DFT results

At the r2SCAN level, La2ScN3 (space group C2/m) shows a volume of the unit cell (48 atoms) of 782.9 Å³.
According to AM05, CuAu-ordered GaAlN2 has a volume of the unit cell (4 atoms) of 43.62 Å³.
At the optB88-vdW level, KScSe2 (space group P-3m1) shows a volume of the unit cell (Z = 1) of 105.2 Å³.
At the r2SCAN level, Sr2NiZrO6 (space group I4/m) shows a volume of the unit cell of 241.2 Å³, a number of atoms in the cell of 20 and a volume per atom of 12.06 Å³.